Computed values

Within HSE06 hybrid DFT, Cd 3d5/2 core-level photoemission in ordered Hg0.75Cd0.25S in I-42m, tetragonal is found to have a binding energy relative to the valence band maximum of 401.62 eV.
Within HSE06 hybrid DFT, Ba 3d5/2 core-level photoemission in rocksalt barium oxide is found to have a binding energy relative to the valence band maximum of 773.63 eV.
Within r2SCAN meta-GGA, Ca 2p core-level photoemission in rankinite (tricalcium disilicate) (reference: calcium, in space group 225) is found to have a binding energy relative to the valence band maximum of 344.29 eV, a core-level shift of -1.91 eV, an initial-state CLS of -4.94 eV and a final-state relaxation component of ΔBE of 3.03 eV.
Te 3d core-level photoemission in SeTe2 in R3m, rhombohedral (reference: NiTe2, in space group 164) was studied in r2SCAN meta-GGA, where its binding energy relative to the valence band maximum equals 573.10 eV, its core-level shift equals 0.48 eV, its initial-state CLS equals 0.15 eV and its final-state relaxation component of ΔBE equals 0.33 eV.
Within r2SCAN meta-GGA, Bi 4f core-level photoemission in Bi2GeO5 in Cmc2_1, orthorhombic (reference: bismuth, in space group 166) is found to have a binding energy relative to the valence band maximum of 157.09 eV, a core-level shift of 0.09 eV, an initial-state CLS of -1.26 eV and a final-state relaxation component of ΔBE of 1.35 eV.
Within HSE06 hybrid DFT, Te 3d5/2 core-level photoemission in hexagonal molybdenum ditelluride is found to have a binding energy relative to the valence band maximum of 569.36 eV.
O 1s core-level photoemission in CaFeO6Si2 in C2/c, monoclinic (reference: IrO2, in space group 136) was studied in r2SCAN meta-GGA, where its binding energy relative to the valence band maximum equals 532.58 eV, its core-level shift equals 2.58 eV, its initial-state CLS equals 0.14 eV and its final-state relaxation component of ΔBE equals 2.44 eV.
O 1s core-level photoemission in O7RuY3 in C222_1, orthorhombic was studied in HSE06 hybrid DFT, where its binding energy relative to the valence band maximum equals 526.38 eV.
Within HSE06 hybrid DFT, O 1s core-level photoemission in BaZr(BO3)2 (barium zirconium borate) in R-3, rhombohedral is found to have a binding energy relative to the valence band maximum of 527.35 eV.
Within HSE06 hybrid DFT, Ti 2p3/2 core-level photoemission in brookite titanium dioxide in Pbca, orthorhombic is found to have a binding energy relative to the valence band maximum of 455.35 eV.
P 2p core-level photoemission in ordered GaAs0.75P0.25 in P-43m, cubic (reference: CoP, in space group 62) was studied in r2SCAN meta-GGA, where its binding energy relative to the valence band maximum equals 128.21 eV, its core-level shift equals -1.29 eV, its initial-state CLS equals -1.67 eV and its final-state relaxation component of ΔBE equals 0.37 eV.
The B 1s core level of SrGaO(BO3) in Pccn was studied in HSE06 hybrid DFT, where its binding energy relative to the valence band maximum equals 188.00 eV.
Within r2SCAN meta-GGA, Se 3d core-level photoemission in FeSbSe in P2_1/c, monoclinic (reference: 2H-NbSe2, in space group 194) is found to have a binding energy relative to the valence band maximum of 54.27 eV, a core-level shift of 1.17 eV, an initial-state CLS of 1.10 eV and a final-state relaxation component of ΔBE of 0.07 eV.
P 2p core-level photoemission in chalcopyrite magnesium germanium phosphide (reference: CoP, in space group 62) was studied in r2SCAN meta-GGA, where its binding energy relative to the valence band maximum equals 127.57 eV, its core-level shift equals -1.93 eV, its initial-state CLS equals -2.46 eV and its final-state relaxation component of ΔBE equals 0.54 eV.
O 1s core-level photoemission in beta′-molybdenum trioxide (reference: IrO2, in space group 136) was studied in r2SCAN meta-GGA, where its binding energy relative to the valence band maximum equals 528.09 eV, its core-level shift equals -1.91 eV, its initial-state CLS equals -2.82 eV and its final-state relaxation component of ΔBE equals 0.91 eV.
O 1s core-level photoemission in monoclinic indium tantalate was studied in HSE06 hybrid DFT, where its binding energy relative to the valence band maximum equals 526.44 eV.